Computed values

Compound; Space group; Theory; Remark; Result
SrYAgIn; I-4m2, tetragonal; PET-OMAD-S (machine-learned potential); -; "unit cell volume 215.4 Å³; number of atoms in the cell 8"
ordered PbZnSe1.5Te0.5; Cm, monoclinic; HSEsol; -; unit cell volume (16 atoms) 448.2 Å³
rock-salt TiN; Fm-3m; revPBE; -; "unit cell volume 78.11 Å³; number of atoms in the cell 8"
RbCaSb; P4/nmm; SCAN; -; "unit cell volume 244.4 Å³; number of formula units Z 2"
FeGa4; P4/mmm; MS1; doubtful; unit cell volume (Z = 1) 83.60 Å³
ScGa3O6; Cm, monoclinic; MACE-MPA-0 (machine-learned potential); -; unit cell volume (Z = 2) 218.8 Å³
ordered AlTe0.5S0.5; P4/mmm, tetragonal; PBEsol; -; "unit cell volume 84.02 Å³; number of atoms in the cell 4"
Na2HgS2; I4/mmm, tetragonal; r2SCAN+rVV10; -; "unit cell volume 252.6 Å³; number of atoms in the cell 10; volume per atom 25.26 Å³"